Ca12Cu6Al in Im-3 / DFT-r2SCAN / colour CIELAB (L*) 85 / colour CIELAB (a*) -6 / colour CIELAB (b*) 12 / colour CIELAB (C*) 14
Y3Ag2Zn4 in C2/m / DFT-r2SCAN / colour CIELAB (L*) 84 / colour CIELAB (a*) -2 / colour CIELAB (b*) 23 / colour CIELAB (C*) 23
V6WGe in Pm-3 / DFT-r2SCAN / colour CIELAB (L*) 82 / colour CIELAB (a*) 1 / colour CIELAB (b*) 4 / colour CIELAB (C*) 4
Ba2Pd6InSb in R-3m / DFT-r2SCAN / colour CIELAB (L*) 76 / colour CIELAB (a*) 0.00 / colour CIELAB (b*) 1 / colour CIELAB (C*) 1
Ti2RhIn in P4/mmm / DFT-r2SCAN / colour CIELAB (L*) 77 / colour CIELAB (a*) 3 / colour CIELAB (b*) 0.00 / colour CIELAB (C*) 3